Computed values

We ran r2SCAN on Ba2OBr2 in Ibam and found that its unit cell volume is 636.0 Å³, its number of formula units Z is 4 and its volume per atom is 31.80 Å³.
We ran r2SCAN on AgPd5Ca6 in Cmmm and found that its unit cell volume (24 atoms) is 528.7 Å³ and its volume per atom is 22.03 Å³.
We ran PET-OMat-S (machine-learned potential) on BiSnAu2 in P-3m1 and found that its unit cell volume is 201.5 Å³, its number of atoms in the cell is 8 and its volume per atom is 25.19 Å³.
When Te2MoSe9 in Cmmm is calculated with PET-MAD-S 1.6 (machine-learned potential), the unit cell volume is 911.7 Å³, the number of formula units Z is 2 and the volume per atom is 37.99 Å³.